crystal, space group, system, method, remark, E_surf [J m⁻²]
rhombohedral Li₂Mg₃Si₂, R3m, (011̄5) facet, DFT (r2SCAN), -, 0.8
Cu5Ga3Al2Se9S, C2, (30-1) surface, DFT (r2SCAN), -, 0.5
trigonal Y₂Cu₆Al, P3̄m1, "(101̄0) facet, 13.9 Å film", SOGGA, doubtful: it includes the strain energy of another functional's geometry, 1.5
tetragonal Ru₂PtNiAl₄, P4/mmm, "(1 1 0) facet, 6.4 Å film", DFT-PBEsol, -, 2.1
monoclinic SrAl₂O₄ (strontium aluminate), P2₁, (1 0 2̄) facet, DFT (r2SCAN), -, 1.4
monoclinic Be₂₃Si₅N₂₂, Pm, (1 0 1̄) facet, DFT (r2SCAN), may be polar, 2.0
monoclinic La₅O₂NS₄, C2/m, "(2 0 1) facet, S termination above N", DFT (r2SCAN), -, 0.7
Ba6Mg7F26, Immm, "(123) surface, ending in half a plane of F over F, 2 F, F, half a plane of F and MgF5", DFT (r2SCAN), -, 0.7
monoclinic B₈O, Cm, (0 1 1) facet, DFT (r2SCAN), may be polar, 3.2
rhombohedral Al₃O₃(PO₄), R3m, (314̄2) facet, DFT (r2SCAN), may be polar, 1.9
SrZn11, I41/amd, "(110) surface, ending in half a plane of SrZn over 2 Zn", DFT (r2SCAN), -, 1.1
orthorhombic CsNa₂H₂F, Immm, "(0 1 0) facet, 11.5 Å film", hybrid DFT (HSE06), -, 0.2
half-Heusler TiIrAs, F4̄3m, "(1 1 0) facet, 4.2 Å film", r²SCAN+SOC, -, 1.9
monoclinic Ag₂Zn₂Al, C2/c, (0 1 0) facet, DFT (r2SCAN), -, 0.9
orthorhombic Nb₃Pd, Cmmm, "(0 1 0) facet, 4.4 Å film", hybrid DFT (HSE06), doubtful: it includes the strain energy of another functional's geometry, 2.2
monoclinic KH₂PO₂ (potassium hypophosphite), C2/c, "(1 1 0) facet, H termination above HPO", DFT (r2SCAN), -, 0.1
Cs2CdPb, Cmcm, (310) surface, r²SCAN+rVV10, -, 0.3
orthorhombic TlCu₂Se₂S, Cmc2₁, (0 0 1) facet, DFT (r2SCAN), -, 0.4
tetragonal Cu₄ZrS₄, I4̄2m, (1 0 5) facet, DFT (r2SCAN), -, 0.2
orthorhombic Co₂Ni, Cmcm, "(1 1 0) facet, CoNi termination above 2 Co", DFT (r2SCAN), -, 2.7
tetragonal Sc₅Sb₄Te, I4/m, "(0 0 1) facet, 11.6 Å film", hybrid DFT (HSE06), doubtful: it includes the strain energy of another functional's geometry, 0.5
orthorhombic CaIn₂Se₄, Fddd, (0 1 1) facet, r²SCAN+rVV10, -, 0.4
tetragonal Ti₄ZnGe₇, I4̄m2, (1 1 2) facet, DFT (LDA), -, 1.6
cubic KScIn₂F₆, Fm3̄m, (2 1 0) facet, DFT (r2SCAN), perhaps lowered by a distortion, 0.0